With PET-OMat-S (machine-learned potential), we obtain for orthorhombic In<sub>4</sub>NAs<sub>3</sub> in Pmm2 (keeping the In<sub>4</sub>NP<sub>3</sub> lattice) a softest optical mode frequency at q = 0 (negative if unstable) of 25.83 cm-1.

With r²SCAN, we obtain for tetragonal HfZrN<sub>2</sub>O in I4mm (pressure: 3 GPa) a softest optical mode frequency at q = 0 (negative if unstable) of 161.0 cm-1, a κ<sub>l</sub>,avg (300 K) of 19.42 W/m·K and a direction-averaged lattice contribution to the thermal conductivity at 300 K with every element isotopically pure of 19.52 W/m·K.

Calculations on cubic Cs<sub>2</sub>RbAsF<sub>6</sub> in Fm-3m (under uniaxial strain of +1.6% in the [110] direction, other dimensions fixed) with r²SCAN yield a softest optical mode frequency at q = 0 (negative if unstable) of -79.85 cm-1.

With rVV10, we obtain for monoclinic C<sub>2</sub>HgN<sub>2</sub>Te<sub>2</sub> in P2<sub>1</sub>/c a softest optical mode frequency at q = 0 (negative if unstable) of 23.53 cm-1.

Calculations on hexagonal NbRuIr in P6<sub>3</sub>/mmc with HSE06 yield a softest optical mode frequency at q = 0 (negative if unstable) of 84.02 cm-1.

With Stillinger-Weber (force field), we obtain for trigonal Cd<sub>2</sub>ZnTe<sub>3</sub> in P3m1 a softest optical mode frequency at q = 0 (negative if unstable) of 43.18 cm-1.

Calculations on orthorhombic potassium cyanide (KCN) in Pnma with HSE06 yield a softest optical mode frequency at q = 0 (negative if unstable) of 18.05 cm-1.

Calculations on In4Al2As3Sb3 in P3m1 (on the lattice of In4Al2P3Sb3) with MACE-MPA-0 (machine-learned potential) yield a softest optical mode frequency at q = 0 (negative if unstable) of 22.23 cm-1.

With PET-MAD-S 1.6+D3(BJ) (machine-learned potential), we obtain for trigonal InGa<sub>5</sub>P<sub>3</sub>Sb<sub>3</sub> in P3m1 (pressure: 2 GPa) a softest optical mode frequency at q = 0 (negative if unstable) of 25.60 cm-1.

Calculations on cubic rubidium arsenide (Rb<sub>3</sub>As) in Fm-3m with AM05 yield a softest optical mode frequency at q = 0 (negative if unstable) of 36.41 cm-1.

With PBEsol, we obtain for tetragonal Li<sub>2</sub>BaHfO<sub>4</sub> in I-42m (keeping the Li<sub>2</sub>BaTiO<sub>4</sub> lattice) a softest optical mode frequency at q = 0 (negative if unstable) of 134.1 cm-1.

Calculations on PtIn2 in Fm-3m (+2.25% uniaxial strain along [110]) with PBEsol yield a softest optical mode frequency at q = 0 (negative if unstable) of 131.8 cm-1.

Calculations on cubic Cs<sub>2</sub>NaZnF<sub>6</sub> in Fm-3m (pressure: 16 GPa) with r²SCAN yield a softest optical mode frequency at q = 0 (negative if unstable) of 92.94 cm-1.

Calculations on rhombohedral LiSnAs in R-3m (-2% (10-10) biaxial strain) with r²SCAN yield a softest optical mode frequency at q = 0 (negative if unstable) of 61.78 cm-1.

Calculations on tetragonal AlBAs<sub>2</sub> in P-4m2 with PBEsol yield a softest optical mode frequency at q = 0 (negative if unstable) of 70.12 cm-1.

With HSE06, we obtain for tetragonal Pt<sub>2</sub>Al<sub>3</sub> in I4/mmm a softest optical mode frequency at q = 0 (negative if unstable) of 80.39 cm-1.